compound; space group; case; method; result
O4 Rh2 Zn1; Fd-3m, No. 227; rhodium-site vanadium, Δμ at the growth limit of lowest defect ΔHf; r2SCAN with HSE06 band edges; E_form (EF at midgap) 0.70 eV
Pm-3n V3Sb(100) on Pm-3m Ni3Ge(100); -; -; r2SCAN+rVV10; "interface separation energy 4.82 J/m²; d_min (film–substrate) 2.18 Å; work function difference (V3Sb minus Ni3Ge) -1.41 eV"
Mn1 O4 Zn3; Pmn2_1, No. 31; -; r2SCAN+U; formation energy from the elements -1.8 eV per atom
CmHBr2; P6_3/mmc, No. 194; -; r2SCAN+rVV10; electron effective mass m* 21.00 m_e
RbVCl3; P63/mmc; -; r2SCAN+U+rVV10; B0 23 GPa
N3 Sc1 W1; R3c, No. 161; nitrogen interstitial; HSE; "(5+/+) CTL above the VBM 1.78 eV; (5+/+) CTL below the CBM 0.66 eV; (+/-) CTL above the VBM 1.90 eV; (+/-) CTL below the CBM 0.54 eV"
Ba1 Ni1 O4 Y1; I4mm, No. 107; -; r2SCAN+U; "ρλ along the worst axis 309 ×10⁻¹⁶ Ω m²; transport spin polarization Pt 100 %"
Cu4Si3O8; R-3m; -; r2SCAN+U; "theoretical density 5.39 g/cm³; signed distance to the hull of all other phases (positive above) 216 meV atom⁻¹"